Within PET-OMat-S (machine-learned potential), GaAl₄Sb₅ (R3m, No. 160) is found to have a unit cell volume (hexagonal axes) of 905.7 Å³ and a number of formula units Z of 3. Within PET-MAD-S 1.6 (machine-learned potential), Y₃ScGaInN₆ (Cm, No. 8) is found to have a unit cell volume (Z = 2) of 312.8 Å³. Within DFT (r2SCAN), Lu₂ScAlO₆ (P2₁/c, No. 14) is found to have a unit cell volume of 217.8 Å³ and a number of formula units Z of 2. Li₃CuMg₈In₄S₁₆ (Cm, No. 8) was studied in DFT (r2SCAN), where its unit cell volume (64 atoms) equals 1445 Å³ and its volume per atom equals 22.58 Å³. Na2HgF5 (P4/mmm) was studied in r2SCAN+SOC, where its unit cell volume equals 141.4 Å³ and its number of formula units Z equals 1. Within DFT (r2SCAN), Nb₆SiC₂N₃ (Amm2, No. 38) is found to have a unit cell volume of 290.7 Å³, a number of formula units Z of 2 and a volume per atom of 12.11 Å³. GeSe (R3̄m, No. 166) was studied in DFT (LDA), where its unit cell volume (hexagonal axes) equals 266.3 Å³, its number of formula units Z equals 6 and its volume per atom equals 22.19 Å³. Pb₂TeS₅ (C2/c, No. 15) was studied in MACE-MPA-0 (machine-learned potential), where its unit cell volume equals 823.6 Å³ and its number of atoms in the cell equals 32. Cs₂ZnSi₂P₄ (C222, No. 21) was studied in r2SCAN+rVV10, where its unit cell volume (Z = 2) equals 434.2 Å³. Within PET-OMat-S (machine-learned potential), LiGaSTe (Pm) (remark: doubtful: the cell's symmetry or starting geometry may have kept it from a lower structure) is found to have a unit cell volume of 207.6 Å³ and a number of atoms in the cell of 8. Within DFT (PBEsol), Li3Ge2 (P4/mbm) is found to have a unit cell volume (10 atoms) of 163.5 Å³ and a volume per atom of 16.35 Å³. Y₂CoCuC (P4/mmm, No. 123) was studied in optB88-vdW, where its unit cell volume equals 87.51 Å³ and its number of formula units Z equals 1. Within rVV10, MoO₂Cl₂ (Cc, No. 9) is found to have a unit cell volume of 420.1 Å³, a number of formula units Z of 4 and a volume per atom of 21.01 Å³. Th₂Ga (I4/mcm, No. 140) was studied in r2SCAN+rVV10, where its unit cell volume (12 atoms) equals 328.1 Å³. TlCl (Cmcm, No. 63) was studied in r2SCAN+rVV10, where its unit cell volume (8 atoms) equals 235.2 Å³. Hg₃ZrTe₂Br₆ (P2₁/c, No. 14) was studied in r2SCAN+rVV10, where its unit cell volume (Z = 2) equals 763.7 Å³ and its volume per atom equals 31.82 Å³. NaH (Fm-3m) was studied in PET-OMat-S (machine-learned potential), where its unit cell volume (8 atoms) equals 112.8 Å³. Within r2SCAN+SOC, Ir4PtCu (Amm2) is found to have a unit cell volume of 169.1 Å³ and a number of atoms in the cell of 12. RbUSeS (R3m, No. 160) was studied in r2SCAN+rVV10, where its unit cell volume (hexagonal axes, 12 atoms) equals 360.1 Å³. Zn3Ga2 (R-3m) was studied in DFT (r2SCAN), where its unit cell volume (hexagonal axes, 15 atoms) equals 234.0 Å³. MgSiN2 (Cm) was studied in SevenNet-l3i5+D3(BJ) (machine-learned potential), where its unit cell volume (Z = 4) equals 170.4 Å³ and its volume per atom equals 10.65 Å³. Within DFT (PBE), Hf₆ZrMoN₄ (Imm2, No. 44) is found to have a unit cell volume of 362.9 Å³ and a number of formula units Z of 2. Within r2SCAN+rVV10, GeTe₂ (P3̄m1, No. 164) is found to have a unit cell volume of 81.45 Å³, a number of formula units Z of 1 and a volume per atom of 27.15 Å³. Within GFN1-xTB (tight binding), Sn₂GeSi (R3m, No. 160) is found to have a unit cell volume (hexagonal axes) of 334.4 Å³ and a number of formula units Z of 3.